Computed values

We ran BEEF-vdW on PbAt₂ (#36) and found that its conventional cell volume is 616.6 Å³ and its number of formula units Z is 4. We ran r2SCAN on TiCu3Au2 (Cmcm) and found that its conventional cell volume (24 atoms) is 341.3 Å³ and its volume per atom is 14.22 Å³. We ran r2SCAN on MgCd₄SSe₄ (#44) and found that its conventional cell volume is 550.9 Å³ and its number of formula units Z is 2. We ran SevenNet-0 (machine-learned potential) on Sn3SiO8 (C2/m) and found that its conventional cell volume is 272.0 Å³ and its number of formula units Z is 2.